Simulation summary

Ag$_{4}$BiIn [F$\bar{4}$3m] by TM → E$_{form}$ 0.01 eV/atom
AuPd$_{3}$Sr$_{2}$Zn$_{4}$ [P$\bar{4}$m2] by r2SCAN → ρλ along the worst axis 35.7 ×10⁻¹⁶ Ω m²
Cu$_{4}$GeLa$_{2}$P$_{2}$Sb [I2$_{1}$2$_{1}$2$_{1}$] by r2SCAN → DOS within ~0.4 eV of E$_{F}$ 0.200 states/eV per atom, enthalpy of mixing ΔH$_{mix}$ from the P$\bar{4}$m2 end members La$_{2}$Cu$_{4}$GeSb$_{3}$ and La$_{2}$Cu$_{4}$GeP$_{3}$ 1.397 meV per atom
Ge$_{3}$Se$_{3}$SnTe [Pm], -2.4% equibiaxial strain in (001), other strain components zero by rVV10 → lowest q = 0 optical phonon frequency ν$_{opt}$ (minus sign if imaginary) 29.48 cm⁻¹
AsCsSe$_{4}$Sr(100) surface [P2$_{1}$2$_{1}$2$_{1}$] by r²SCAN+rVV10 → surface formation energy 0.26 J/m²
F$_{6}$FeSnTl$_{2}$ [Pmmn] by r²SCAN+U → EFG tensor eigenvalue V$_{zz}$ for Tl -10.3 ×10²¹ V/m², asymmetry parameter η of the Tl EFG tensor 0.98, EFG tensor eigenvalue V$_{zz}$ for Fe 21.6 ×10²¹ V/m², asymmetry parameter η of the Fe EFG tensor 0.19, EFG tensor eigenvalue V$_{zz}$ for Sn -18.4 ×10²¹ V/m², asymmetry parameter η of the Sn EFG tensor 0.30
PoRa [Fm$\bar{3}$m], temperature: 300 by HSE06 → lattice thermal conductivity along the c axis at 300 K (BTE, HSE06) 4.36 W/m·K
InPd$_{2}$SbZr$_{2}$ [I$\bar{4}$2d] by r²SCAN shifted to the HSE06 gap → calculated E$_{onset}$ − E$_{g}$ 0.17 eV, direct absorption onset at α = 10 μm⁻¹ 1.40 eV, coefficient of direct absorption for 589 nm light 44 per μm, ideal solar conversion efficiency of a 0.5 micron thick PV cell without phonon-assisted absorption 18.8 %
ClISr [Pnma] by r²SCAN+rVV10 → calculated density 3.90 g/cc, formation energy with respect to competing phases 72 meV per atom, cohesive energy of the solid 3.97 eV/atom [expt.: ClISr (phase not stated): density 4.1 g/cm³ (Eu2+-doped)]
CdLa$_{2}$Rh$_{2}$ [P4/mbm] by r2SCAN → E$_{form}$ -0.67 eV/atom
Zr3NiPdAuAl3 [P-6] by r2SCAN → orbital-resolved DOS at E$_{F}$ for Zr 4d (eV⁻¹ per Zr atom) 0.94, orbital-resolved DOS at E$_{F}$ for Ni 3d (eV⁻¹ per Ni atom) 0.25, orbital-resolved DOS at E$_{F}$ for Pd 4d (eV⁻¹ per Pd atom) 0.21, orbital-resolved DOS at E$_{F}$ for Au 5d (eV⁻¹ per Au atom) 0.11, orbital-resolved DOS at E$_{F}$ for Al 3p (eV⁻¹ per Al atom) 0.25
amorphous Al$_{0.7}$Si$_{0.3}$O$_{1.2}$N$_{0.3}$/GaN stack by dielectric-dependent PBE0 (remark: a learned potential made the glass) → calculated band-gap energy of the gate insulator 6.468 eV